{"formula": "Cs2RbI3", "sg": "P-3m1", "xc": "r2SCAN+rVV10", "mean net atomic charge of Cs from Bader analysis [e]": 0.81, "mean net atomic charge of Rb from Bader analysis [e]": 0.83, "mean net atomic charge of I from Bader analysis [e]": -0.82}
{"formula": "CaRhIrGe2", "sg": "I-4m2", "xc": "DFT-r2SCAN", "B0 [GPa]": 121}
{"formula": "6R-TaS2", "case": "C_S defect (site 3 of 4), site fraction 1/16", "xc": "r2SCAN+D3(BJ)", "ΔE_sub [eV]": 3.32}
{"formula": "hexagonal Pb2PoS", "sg": "P63/mmc", "case": "start: HSE06", "xc": "G0W0 from HSE06 with spin-orbit coupling", "class margin from G₀W₀ quasiparticle energies [eV]": 0.45, "E_inv (G0W0, negative for inverted bands) [eV]": -0.50, "lasting inversion energy from one-shot GW [eV]": -0.45}